We ran r2SCAN on Yb₃Pd (Pnma) and found that its DOS(E_F) is 0.89 per eV per atom.
When Ba₂SiSe₅ (Cm) is calculated with r2SCAN and r2SCAN+rVV10, the maximum polar-mode LO frequency ω_LO is 476 1/cm.
We ran r2SCAN on Pd₄Au₃Pb (I4/mmm) and found that its EFG tensor eigenvalue V_zz for Pd is -4.39 ×10²¹ V/m², its asymmetry parameter of the electric field gradient at Pd is 0.09, its unsigned quadrupole coupling constant (QCC) of Pd is 70.0 MHz, its highest-frequency Pd NQR line is 21.0 MHz, its EFG tensor eigenvalue V_zz for Pb is -16.2 ×10²¹ V/m² and its asymmetry parameter of the electric field gradient at Pb is 0.00.
We ran r2SCAN with spin–orbit coupling on SrAg₂SnSe₄ (I222) (remark: The undoped crystal's own electrons and holes change the coefficient by 10 μV/K or more up to 10¹⁸ per cm³ at 300 K, up to 10¹⁹ at 600 K and up to 10¹⁹ at 900 K, and the second set's often at heavier doping and lower temperature too. Those values hang on the gap, and on giving electrons and holes the same relaxation time. r2SCAN usually makes a gap too narrow. HSE06 gives these bands a gap of 0.62 eV) and found that its intrinsic Seebeck coefficient at 300 K with DOS scattering is -146 uV/K, its intrinsic Seebeck coefficient at 600 K with DOS scattering is -79 uV/K and its intrinsic Seebeck coefficient at 900 K with DOS scattering is -26 uV/K.
We ran HSE06 on an O monovacancy in C₉H₇NO₄Zn (C2/c) (8f lattice site located at 0.06, 0.1, 0.57) and found that its (+2/+1) CTL above the VBM is 0.69 eV, its (+2/+1) CTL below the CBM is 4.00 eV, its (+1/0) CTL above the VBM is 2.08 eV, its (+1/0) CTL below the CBM is 2.62 eV, its (0/-1) CTL above the VBM is 4.45 eV and its (0/-1) CTL below the CBM is 0.25 eV.
When Sc₄ZrTiO₂ (P-3m1) (m/n superlattice, m = 2, n = 2) is calculated with HSE06 (remark: doubtful: it includes the strain energy of another functional's geometry), the ΔE_f is -1.5 eV/atom.
We ran r2SCAN with spin–orbit coupling on electrons as charge carriers in C₈H₈O₄Zn (P-1) and found that its max. power factor/τ (T = 300 K) is 4.3 ×10¹⁰ W/(m K² s), its max. power factor/τ (T = 600 K) is 7.6 ×10¹⁰ W/(m K² s) and its max. power factor/τ (T = 900 K) is 8.9 ×10¹⁰ W/(m K² s).
When La₅C₂Br₉ (Pnma) is calculated with r2SCAN+rVV10, the calculated smallest direct gap is 1.95 eV.
When Ca₂ScOsO₆ (P2₁/c) is calculated with r2SCAN, the rms displacement of Ca along the a axis at 298 K is 0.081 Å, the Ca rms displacement from equilibrium along b, ⟨u_b²⟩^(1/2), at 298 K is 0.078 Å, the Ca c-axis RMS displacement at 298 K is 0.085 Å, the rms displacement of Sc along the a axis at 298 K is 0.062 Å, the Sc rms displacement from equilibrium along b, ⟨u_b²⟩^(1/2), at 298 K is 0.061 Å and the Sc c-axis RMS displacement at 298 K is 0.062 Å.
When BaPtBi (C2/m) is calculated with r2SCAN+rVV10, the bare plasma frequency ω_pl is 3.18 eV, the v_F,rms is 4.95 ×10⁵ m/s, the ρ·λ is 28.5 ×10⁻¹⁶ Ω m², the lowest free-carrier plasma energy is 0.96 eV, the max. plasma freq. is 4.29 eV and the ρλ product along the best axis is 20.2 ×10⁻¹⁶ Ω m².
When CsGdBeF₆ (P2₁/m) is calculated with r2SCAN, the unsigned quadrupole coupling constant (QCC) of Gd is 229 MHz, the highest-frequency Gd NQR line is 127 MHz, the EFG tensor eigenvalue V_zz for Be is -0.043 ×10²¹ V/m², the asymmetry parameter of the electric field gradient at Be is 0.92, the unsigned quadrupole coupling constant (QCC) of Be is 0.055 MHz and the highest-frequency Be NQR line is 0.031 MHz.
We ran HSE06 on hexagonal Bi₂Ge₂Te₅ (remark: without spin-orbit coupling) and found that its calculated bandgap energy is 0.9 eV.
When electrons as charge carriers in YP₃O₉ (Cc) is calculated with r2SCAN with spin–orbit coupling, the thermoelectric power at 300 K and a carrier density of 1e+18 cm⁻³ is -418 uV/K, the thermoelectric power at 300 K and a carrier density of 1e+19 cm⁻³ is -227 uV/K and the thermoelectric power at 300 K and a carrier density of 1e+20 cm⁻³ is -76 uV/K.
When F on N's site in Si2ON2 (Cmc21) is calculated with r2SCAN with HSE06 band edges, the zero-phonon energy for electron capture at a centre of charge +2 is 3.79 eV, the d_FC (electron capture, initial charge state +2) is 2.56 eV, the average phonon energy for electron capture in charge state +2 is 37 meV, the lower-bound Huang-Rhys factor for capture of an electron by the defect with charge +2 is 70.0, the classical barrier for nonradiative electron capture in the +2 charge state is 0.15 eV and the emission peak energy for radiative electron capture in charge state +2 is 1.23 eV.
When Sc₃Ru₃SiSb₂ (P-62m) is calculated with r2SCAN, the DOS(E_F) is 0.28 per eV per atom.
We ran r2SCAN+rVV10 on BaAg₂SnSe₄ (I222) and found that its EFG tensor eigenvalue V_zz for Ag is -13.6 ×10²¹ V/m², its asymmetry parameter of the electric field gradient at Ag is 0.44, its EFG tensor eigenvalue V_zz for Ba is -2.28 ×10²¹ V/m², its asymmetry parameter of the electric field gradient at Ba is 0.53, its unsigned quadrupole coupling constant (QCC) of Ba is 13.0 MHz and its highest-frequency Ba NQR line is 6.80 MHz.
We ran HSE06 on a substitutional Se impurity at the O site in a-Al₂O₃ (site-to-site average) (remark: this method failed its lab check; a learned potential made the glass) and found that its effective correlation energy U for charge state +1 is -0.30 eV.
When Bi₂NiGaO₆ (R3) is calculated with r2SCAN+U, the EFG tensor eigenvalue V_zz for Ni is -0.35 ×10²¹ V/m², the asymmetry parameter of the electric field gradient at Ni is 0.84, the unsigned quadrupole coupling constant (QCC) of Ni is 1.36 MHz, the highest-frequency Ni NQR line is 0.757 MHz, the EFG tensor eigenvalue V_zz for Ga is 2.48 ×10²¹ V/m² and the asymmetry parameter of the electric field gradient at Ga is 0.04.
When C on O's site in ScO2 (C2/m) (site 4i at 0.4 0 0.55, in equilibrium with the phases into which the crystal would decompose) is calculated with r2SCAN with HSE06 band edges, the defect formation energy at the valence band maximum (q = +2) is 3.54 eV and the defect formation energy at the valence band maximum (q = +1) is 4.50 eV.
When P-3m1 CaO2H2(0001) on Fm-3m ThO2(111) is calculated with r2SCAN+rVV10 with HSE06 band edges, the valence band discontinuity ΔE_v (positive if higher in CaO₂H₂) is -0.166 eV and the conduction band discontinuity ΔE_c (positive if higher in CaO₂H₂) is -0.0543 eV.
We ran PBEsol on La₂Pt₃Ag₃ (Amm2) and found that its ΔE_f is -0.5 eV/atom.
We ran HSE06 on SrGaPO (P6₃mc) and found that its calculated bandgap energy is 2.8 eV.
We ran r2SCAN on RbKC₂ (Pnma) and found that its effective mass of electrons is 1.50 m0.
We ran r2SCAN with HSE06 band edges on C on P's site in chalcopyrite Ga2AsP (I-42d) (in the growth that favours it most) and found that its E_form (E_F at midgap) is 1.16 eV.